Simulation summary

Crystal, Space group, System, Theory, Remark, Electronic heat capacity coefficient γ [mJ/(mol K²)], observed
orthorhombic ZrCrAs, Pnma, using the ZrCrP cell parameters, PBEsol+DMFT, -, 25.680, -
tetragonal Ba2Nb5O9, P4/mmm, under biaxial strain of +2% in the (001) plane, PBEsol+DMFT, -, 10.29, -
Sc3Pd2Hg, P4/mmm, -, PBEsol+DMFT, -, 9.336, -
monoclinic Nb6C2ON3, Cm, under biaxial strain of -1.2% in the (001) plane, PBEsol+DMFT, -, 4.92, -
monoclinic ordered Mn8Si0.5Ge0.5, C2/m, -, PBEsol+DMFT, -, 51.147, -
orthorhombic Rh3Pt4, Fmmm, -, PBEsol+DMFT, -, 35.175, -
orthorhombic Co3In2Ge, Cmmm, -, PBEsol+DMFT, -, 15.042, -
TiCoNiCu, -, "(110) thin film, thickness t ≈ 8 Å", PBEsol+DMFT, -, 14.856, -
monoclinic Ir3Co4Ru, Cm, -, PBEsol+DMFT, -, 45.912, -
RuCu, Amm2, -, PBEsol+DMFT, -, 6.122, -
tetragonal Fe5Al4Si, P4/mmm, -, PBEsol+DMFT, -, 46.27, -
LiNi5, Cmmm, -, PBEsol+DMFT, -, 86.34, -
tetragonal LuCr2Ga2, I4/mmm, -, PBEsol+DMFT, -, 12.270, -
B2 CoTi, Pm-3m, -, PBEsol+DMFT, -, 10.816, -
TiAg2Au, I4/mmm, -, PBEsol+DMFT, -, 15.924, -
monoclinic Fe2PdMn6, C2/m, -, PBEsol+DMFT, not the ground state, 87.219, -
tetragonal NbCoGa2, P4/mmm, -, PBEsol+DMFT, -, 9.784, -
ScZrRu2, P4/mmm, -, PBEsol+DMFT, -, 3.684, -
monoclinic Ru5NiSi6, C2/m, uniaxially strained by -2% along [010], PBEsol+DMFT, -, 18.07, -
TaCr2N, Cmmm, -, PBEsol+DMFT, -, 9.276, -
trigonal FePd2Al3, P-3m1, -, PBEsol+DMFT, not the ground state, 25.884, -
MgFeNi2C, P4/mmm, "-1.5% uniaxial strain along [100], other dimensions held", PBEsol+DMFT, -, 6.810, -
RhPdNiAl, F-43m, -, PBEsol+DMFT, -, 32.452, -
B11 TiAg, P4/nmm, uniaxially strained by +1.6% along [110], PBEsol+DMFT, -, 1.784, -
hexagonal Ti6Se5O, P-62m, -, PBEsol+DMFT, -, 4.88, -
tetragonal Mn2B (dimanganese boride), I4/mcm, at 8 gigapascals, PBEsol+DMFT, -, 6.960, Mn2B (phase not stated) at ambient pressure: Sommerfeld coefficient 13.761 mJ/(mol K²)
CoPtSi, P4/nmm, -, PBEsol+DMFT, -, 7.710, -
tetragonal W2RuB2, P4/mbm, -, PBEsol+DMFT, -, 8.220, -
trigonal Co2Al2Ge, P-3m1, -, PBEsol+DMFT, -, 9.040, -
tetragonal FeTi2Ga2, P4/mbm, under biaxial strain of -1.5% in the (001) plane, PBEsol+DMFT, -, 19.910, -
C54 TiSi2, Fddd, "(110) surface, 4.1 Å film", PBEsol+DMFT, -, 2.436, -
tetragonal TiCoIrSn, I-4m2, -, PBEsol+DMFT, -, 8.260, -